DFT results

Formula	Space group	System	Method	Remark	Result
KTl2Rh3F12	R-3m	-	r2SCAN meta-GGA	-	E_hull 3 meV per atom; cohesive energy per atom 3.79 eV/atom; ρ_calc 5.73 g/cc; DFT+SOC formation energy -2.002 eV/atom
C16H10CdN4O2	P-1	-	r2SCAN+D3(BJ)	-	formation energy -0.14 eV/atom
alpha-Ga2O3	R-3c	Ga vacancy	the study of a defect (r2SCAN+rVV10, against HSE06's band edges, with one trapped carrier's self-interaction removed)	-	defect formation energy (DFE) with EF at the center of the band gap, under defect-favoring growth conditions 4.57 eV
Fr4RbHg3F12	Im-3m	-	r2SCAN meta-GGA	may be too low, without LO-TO splitting	frequency of the highest phonon mode 488 cm^-1
LaBiO3	Pnma	at 300 K	r2SCAN meta-GGA	-	a-axis lattice thermal conductivity of a single 100 nm grain 2.6 W/(m·K); intragranular κ_lat along the b axis (grain size 100 nm) 2.9 W/(m·K); single-grain lattice thermal conductivity κl (c axis, 100 nm grain) 2.6 W/(m·K)
AlSiCN	P3m1	temperature: 300	r2SCAN meta-GGA	-	maximum directional lattice thermal conductivity at 300 K from the Boltzmann transport equation with r2SCAN 325.73 W/(m·K); mean κ_lat at 300 K with no phonon–isotope scattering (r2SCAN phonon BTE) 302.65 W/(m·K); 4ph scattering rate Γ_4ph normalised by the total rate for heat-carrying modes at 300 K (BTE with r2SCAN force constants) 1.5 %; phonon mean free path at 50% cumulative lattice thermal conductivity at 300 K (BTE, r2SCAN) 418.5 nm; lattice contribution to the thermal conductivity along a at 300 K (Boltzmann transport, r2SCAN functional) 325.73 W/(m·K); component of the lattice thermal conductivity tensor along b at 300 K (DFT-r2SCAN, BTE) 325.73 W/(m·K)
NaBiZr2O6	Imm2	-	GGA-PBEsol	-	mean atomic volume 13.3 Å³/atom
La2RhPd3Sb4	P-4m2	-	r2SCAN meta-GGA	-	minimum palladium–antimony bond distance d_min 2.61 Å; minimum rhodium–antimony bond distance d_min 2.67 Å; minimum lanthanum–rhodium bond distance d_min 3.43 Å